{"formula": "SiO2", "sg": "I-43m", "case": "(110) surface, ending in half a plane of O over 2 Si, from the bulk band edges", "xc": "r2SCAN meta-GGA", "surface ionization energy [eV]": 10.8, "experiment": "SiO2 (amorphous): surface ionisation energy 9.4 eV"}
{"formula": "GdNpSe4", "sg": "No. 44", "xc": "r2SCAN+rVV10", "calculated band gap [eV]": 0.0}